Y2WMoN6 (Pc) by DFT-r2SCAN => unit cell volume 242.2 Å³, number of formula units Z 2
ZrAgAl (I4mm) by DFT-r2SCAN => unit cell volume (6 atoms) 109.2 Å³
CrCu2In (Fm-3m) by DFT-PBEsol => unit cell volume (Z = 4) 228.2 Å³, volume per atom 14.27 Å³
PbSnS2 (P4/mmm) by PET-OMAD-S (machine-learned potential) => unit cell volume 98.76 Å³, number of formula units Z 1
Ga3BAsSb2P (Pm) by PET-OMAD-S (machine-learned potential) => unit cell volume (Z = 1) 174.2 Å³
wurtz-stannite copper cadmium tin sulfide by r²SCAN+rVV10 => unit cell volume (16 atoms) 334.6 Å³, volume per atom 20.91 Å³
Zn2HfO4 (C2/m) by DFT-PBEsol => unit cell volume (Z = 2) 177.9 Å³
BaPO3 (P21/c) by MACE-MPA-0 (machine-learned potential) => unit cell volume 365.1 Å³, number of formula units Z 4
Hf2W3Pt (R-3m) by PET-OMat-S (machine-learned potential) => unit cell volume (hexagonal axes) 325.4 Å³, number of formula units Z 3
bcc calcium by DFT-PBE => unit cell volume 84.21 Å³, number of atoms in the cell 2
Ce2PtIn8 (P4/mmm) by DFT-r2SCAN => unit cell volume (11 atoms) 272.1 Å³
HfSi (hafnium monosilicide) (Cmmm) by TPSS => unit cell volume 68.63 Å³, number of formula units Z 2
Fe2PtNi5 (Cmmm) by EAM (force field) => unit cell volume (16 atoms) 180.2 Å³, volume per atom 11.26 Å³
PdSn (Pnma) by DFT-r2SCAN => unit cell volume (Z = 4) 155.8 Å³, volume per atom 19.47 Å³
GeSi5 (P-3m1) by DFT-r2SCAN => unit cell volume 246.3 Å³, number of atoms in the cell 12
Na2ZnV2O7 (P-421m) by PBE+U => unit cell volume (Z = 2) 368.2 Å³
Ca2RuO4 (dicalcium ruthenate) (Cmce) by DFT (LDA) (remark: doubtful) => unit cell volume 331.1 Å³, number of formula units Z 4, volume per atom 11.83 Å³
LaSF (lanthanum fluorosulfide) (R-3m) by PET-MAD-S 1.6 (machine-learned potential) => unit cell volume (hexagonal axes, Z = 6) 420.3 Å³
LiCaFeAs2 (P21/c) by DFT-r2SCAN => unit cell volume (Z = 4) 410.6 Å³
Cr3Si-type triniobium aluminide by DFT-r2SCAN => unit cell volume 138.9 Å³, number of formula units Z 2
VMoN2 (P-6m2) by DFT-r2SCAN => unit cell volume (Z = 1) 37.22 Å³
KRb3AuICl2 (Pm) by vdW-DF-cx => unit cell volume 313.1 Å³, number of formula units Z 1, volume per atom 39.14 Å³
silver subfluoride (Ag2F) by DFT-r2SCAN => unit cell volume (Z = 1) 44.45 Å³
ScAlTiO5 (P21/c) by DFT-r2SCAN => unit cell volume (Z = 4) 330.2 Å³
PdNiGe2 (P21/m) by DFT-r2SCAN => unit cell volume 118.0 Å³, number of formula units Z 2
SrNiBr6 (R-3) by AM05 => unit cell volume (hexagonal axes, 24 atoms) 662.0 Å³, volume per atom 27.58 Å³
EuCaHfTiO6 (F-43m) by MACE-MPA-0 (machine-learned potential) => unit cell volume 518.5 Å³, number of formula units Z 4
Tl4Nb2S11 (P-1) by DFT-r2SCAN => unit cell volume (34 atoms) 907.8 Å³, volume per atom 26.70 Å³
paraelectric lithium tantalate by DFT-PBE => unit cell volume (hexagonal axes, Z = 6) 324.3 Å³, volume per atom 10.81 Å³
KNaMo6Se6 (P-6) by DFT-r2SCAN => unit cell volume 314.4 Å³, number of formula units Z 1, volume per atom 22.46 Å³
Cu9Pb2Sn8 (P-3m1) by DFT-r2SCAN => unit cell volume (19 atoms) 375.1 Å³
C15 GdFe2 by LAK => unit cell volume 439.4 Å³, number of formula units Z 8